Computed values

Hg1 Mg2 S2 Se1 (P3m1) by DFT (PBEsol) => volume of the conventional unit cell 148.0 Å³, number of atoms in the cell 6, volume per atom 24.67 Å³
Ba1 Cl4 Cr1 (C2/m) by r2SCAN+U+rVV10 => volume of the conventional unit cell (12 atoms) 344.2 Å³
Pd2 Sb1 Ti1 (P4/mmm) by BLYP => volume of the conventional unit cell 72.23 Å³, number of atoms in the cell 4, volume per atom 18.06 Å³
IF (Cmcm) by PET-MAD-S 1.6+D3(BJ) (machine-learned potential) (remark: doubtful: it relaxed to a cell whose proportions differ from the given one's by over 8%) => volume of the conventional unit cell 214.2 Å³, number of formula units Z 4
Al1 La2 Se6 Ti1 (P4/mmm) by DFT (PBE) => volume of the conventional unit cell 243.9 Å³, number of formula units Z 1, volume per atom 24.39 Å³
V3Ru4Zn (R-3m) by DFT (PBEsol) => volume of the conventional unit cell (hexagonal axes, 24 atoms) 313.5 Å³
Au2 C9 Ta11 (R-3m) by DFT (r2SCAN) => volume of the conventional unit cell (hexagonal axes) 821.0 Å³, number of formula units Z 3
Cd1 Ge1 Mg1 (F-43m) by HISS => volume of the conventional unit cell (12 atoms) 262.1 Å³
Au1 Ba1 Ca1 N1 (Cmcm) by DFT (r2SCAN) => volume of the conventional unit cell (16 atoms) 379.5 Å³
PbSnSeTe (Amm2) by DFT-LDA => volume of the conventional unit cell 223.6 Å³, number of formula units Z 2
Ga1 La1 Ni1 Zn1 (R3m) by hybrid DFT (HSE06) => volume of the conventional unit cell (hexagonal axes) 239.3 Å³, number of formula units Z 3
C1 Ga1 V2 (R-3m) by PET-MAD-S 1.6 (machine-learned potential) => volume of the conventional unit cell (hexagonal axes) 142.5 Å³, number of atoms in the cell 12, volume per atom 11.87 Å³
post-spinel NaRu2O4 by DFT (r2SCAN) => volume of the conventional unit cell (28 atoms) 297.4 Å³
AgCuS (Pnma) by MACE-MPA-0 (machine-learned potential) (remark: doubtful: it relaxed to a cell whose proportions differ from the given one's by over 8%) => volume of the conventional unit cell 235.0 Å³, number of formula units Z 4
S1 Sc1 Zr1 (P4/nmm) by DFT (r2SCAN) => volume of the conventional unit cell (Z = 2) 120.3 Å³
Bi2 Mg1 Sn1 (R3m) by DFT (PBE) => volume of the conventional unit cell (hexagonal axes) 461.5 Å³, number of formula units Z 3
strontium zinc oxysulfide (SrZnOS) (P6_3mc) by DFT (r2SCAN) => volume of the conventional unit cell 153.4 Å³, number of formula units Z 2, volume per atom 19.17 Å³
Al6 Gd1 Y2 Zn6 (Fmmm) by DFT (r2SCAN) => volume of the conventional unit cell (60 atoms) 1093 Å³
Bi1 Ni3 (I4/mmm) by hybrid DFT (HSE06) (remark: doubtful: it relaxed to a cell whose proportions differ from the given one's by over 8%) => volume of the conventional unit cell (8 atoms) 107.2 Å³, volume per atom 13.40 Å³
Br4 Cr1 Rb2 (I4/mmm) by hybrid DFT (HSE06) => volume of the conventional unit cell (14 atoms) 495.1 Å³
Au2SnBi (P-6m2) by DFT (r2SCAN) => volume of the conventional unit cell 98.04 Å³, number of formula units Z 1, volume per atom 24.51 Å³
RbCO3 (R-3c) by DFT (r2SCAN) => volume of the conventional unit cell (hexagonal axes, 30 atoms) 604.9 Å³
Al2 Cd2 Se5 (P-3m1) by HSE06+D3 => volume of the conventional unit cell 221.3 Å³, number of formula units Z 1
W3ReSe2Te6 (Pm) by r2SCAN+D3(BJ) => volume of the conventional unit cell (12 atoms) 299.7 Å³, volume per atom 24.98 Å³